Calculated properties

Crystal	Symmetry	Case	Functional	Remark	Result	lab value
K3Pu3SbSe8	R-3m	-	r²SCAN+rVV10	-	transport spin polarization 100 %	-
C28H16Cu2F8N2O10	P-1	-	r²SCAN+rVV10	-	absolute value of the nuclear quadrupole coupling constant of copper 50.9 MHz; highest Cu NQR frequency 25.5 MHz	-
sodium rhodizonate (NaC3O3)	-	-	DFT-r2SCAN	-	shear elastic modulus 10.4 GPa; Young's modulus E 28.0 GPa; ν 0.34; density ρ 2.23 g/cm3; bulk modulus −V(∂P/∂V) 27.7 GPa; universal anisotropy 8.1	-
CsLaCo2Br8	R-3	-	r²SCAN+U+rVV10	-	net magnetization 0.0 μB per atom	-
Pb2Cu2O7	Fd-3m	-	r²SCAN+U	-	largest atom-resolved magnetic moment 0.90 μB; saturation magnetization 0.00 T; magnitude of the spin polarization at the Fermi level 0.00 %; energy of the lowest non-ferromagnetic order relative to the ferromagnetic state -51 meV per magnetic atom	-
ZrFeZn	Imma	-	DFT-r2SCAN	-	ε2 at 3 eV excluding the intraband (Drude) term 14; ε2 at 5 eV excluding the intraband (Drude) term 6.7	-
SbAsS3	Pnma	-	r²SCAN+rVV10 shifted to the HSE06 gap	-	calculated energy difference ΔE (absorption onset minus band gap) 0.14 eV; direct absorption edge (α = 10 μm⁻¹) 2.35 eV; linear absorption coefficient (direct transitions, 589 nm) 3.5 per μm; η_max of an ideal 0.5 μm thick solar cell (direct transitions only) 20.0 %	-
TaMo3Ir2Co2	Fmm2	-	PET-OMat-S (machine-learned potential)	-	GH 103.0 GPa; VRH Young's modulus 272.3 GPa; Poisson's ratio (Voigt–Reuss–Hill average) 0.322; longitudinal sound speed in the polycrystalline material 5.283 km s⁻¹; polycrystalline transverse sound velocity 2.705 km s⁻¹; Debye temperature (elastic) 371.4 K	-
Y5SbS5	C2/m	-	r²SCAN+rVV10	-	shear elastic modulus 45.7 GPa; Young's modulus E 113 GPa; ν 0.24; density ρ 4.47 g/cm3; bulk modulus −V(∂P/∂V) 72.5 GPa; universal anisotropy 1.0	-
Mn3Ga	Fm-3m	-	DFT-r2SCAN	-	saturation magnetization 0.76 T; spin polarization at the Fermi level -2 %	Mn3Ga (cubic D0_3, Fm-3m): saturation magnetisation = 0.113 T (film, 300 K, on V-buffered MgO, possible atomic disorder)
Ac5Zr2O12	C2/m	-	DFT-HSE06	-	calculated spin-resolved band gap (one channel) 5.53 eV	-
RbLaO2	P63/mmc	-	r²SCAN + spin-orbit coupling	-	spin-splitting energy ΔE (VB) 0.00 meV; coefficient α of the SOC-induced valence-band spin splitting 0.00 eV Å; spin splitting ΔCB 0.00 meV; coefficient α of the linear-in-k spin splitting in the conduction band 0.00 eV Å	-
Ba3IrC4	C2/m	-	DFT-r2SCAN	-	unscreened intraband plasma energy 2.44 eV; minimum unscreened ħω_p over polarizations 1.95 eV; lowest plasmon energy 0.95 eV; width of the transparent region above the plasmon frequency 0.09 eV; fraction of incident sunlight absorbed by an opaque specimen 67 %	-
Cs2AgAuH6	I4/mmm	-	DFT-r2SCAN	-	effective mass of electrons 0.54 m_0	-
CuAg4Au5	P4/mmm	-	DFT-r2SCAN	-	ε2 at 3 eV excluding the intraband (Drude) term 7.4; ε2 at 5 eV excluding the intraband (Drude) term 4.6	-
CaYAuGa	P4mm	-	DFT-r2SCAN	-	volume-normalized absorption cross section of a small nanosphere in water (400–700 nm) 25 μm²/μm³; volume-normalized absorption cross section of a small nanosphere in water (700–1350 nm) 4.8 μm²/μm³	-
Al2PbZrO6	R3	R3 order with 23% unlike pairs	r²SCAN+rVV10	doubtful: it includes the strain energy of another functional's geometry	formation energy from the elements -2.9 eV per atom	-
TlIn5S6	P21/m	-	DFT-r2SCAN	-	net magnetization 0.0 μB per atom	-
HfCoGa(11-21) slab	P-62m	Co-terminated, with Ga beneath	DFT-r2SCAN	-	work function Φ 4.4 eV	-
Cs2MnSnCl6	Fm-3m	-	r²SCAN+U+rVV10	-	average Bader volume of Cs 38.3 Å^3; average Bader volume of Mn 11.1 Å^3; average Bader volume of Sn 20.8 Å^3; average Bader volume of Cl 31.6 Å^3	-
Sc3Te2Se	P-3m1	-3% uniaxial strain along [0001]	MACE-MPA-0 (machine-learned potential)	-	minimum optical phonon frequency ω_min at the Γ point (imaginary modes negative) 83.88 cm⁻¹	-
MoIr5	P-62m	-	DFT-r2SCAN	metallic, and in good metals electrons carry most of the heat	ratio of bulk to shear moduli (K/G) 2.06; speed of sound (longitudinal) 5.44 km s⁻¹; shear wave velocity 2.96 km s⁻¹; mean sound speed 3.30 km s⁻¹; ΘD 404 K; minimum lattice thermal conductivity 1.1 W/m-K	-
ZrN(100) [Fm-3m]/BaSe(100) [Fm-3m] interface	-	-	r²SCAN+rVV10 with HSE06 band edges	this method failed a lab check: a barrier's change between two metals on one substrate	n-type Schottky barrier height 0.00412 eV; p-type Schottky barrier height 2.66 eV	-
MgP4	P21/c	positive charge carriers (holes)	r²SCAN + spin-orbit coupling	The undoped crystal's own electrons and holes change the coefficient by 10 μV/K or more up to 10¹⁹ per cm³ at 900 K, and the second set's often at heavier doping and lower temperature too. Those values hang on the gap, and on giving electrons and holes the same relaxation time. r2SCAN usually makes a gap too narrow. HSE06 gives these bands a gap of 1.20 eV	S (900 K, doping 1e+18 cm⁻³) 247 uV/K; S (900 K, doping 1e+19 cm⁻³) 483 uV/K; S (900 K, doping 1e+20 cm⁻³) 306 uV/K; S (900 K, doping 1e+21 cm⁻³) 129 uV/K	-
TlBiCl6	P312	fixed InBiCl6 cell	rVV10	without LO-TO splitting	highest optical phonon frequency at Γ 239 cm⁻¹	-
C18H30CdN4O6S2	P-1	-	r²SCAN+rVV10	-	bulk elastic modulus 17 GPa	-
Cr4Al5	I4/mmm	-	vdW-DF2	-	net magnetization 0.3 μB per atom	-
PdSbTe	P213	-	PBEsol + spin-orbit coupling	-	superconducting gap Δ 0.017 meV; London penetration length 61 nm; coherence length ξ 4900 nm; electronic heat capacity coefficient renormalised by electron-phonon coupling 4.2 mJ/(K² mol of formula units); total density of states at EF (spin up + spin down) 0.43 per eV per atom; Drude plasma energy 3.8 eV	-
SrAlTaO5	C2/c	-	the Bethe-Salpeter equation for an X-ray absorption spectrum (on r²SCAN's bands)	at one of O's 3 sites	Bethe–Salpeter O 1s photoabsorption cross section at the lowest-energy peak 1.33 Mb	-
Ba2VN3(001) slab	Cmce	N-terminated, with Ba beneath, from the bulk band edges	DFT-r2SCAN	-	surface ionisation energy 3.6 eV	-
SiC	Pnnm	carriers: holes	PBEsol, with the gap widened to HSE06's	-	high-frequency dielectric constant with the band gap corrected to the HSE06 value 6.3; static dielectric constant ε0 with a scissor correction to the HSE06 gap 9.9	-
LaPtZnGe2	I-4m2	-	DFT-r2SCAN	-	avg. Bader charge (La) 1.53 e; avg. Bader charge (Pt) -1.10 e; avg. Bader charge (Zn) 0.30 e; avg. Bader charge (Ge) -0.37 e	-